DFT results

Q: What does r2SCAN+SOC give for Pt3YP (No. 99)?
A: The unit-cell volume is 86.45 Å³ and the number of formula units Z is 1.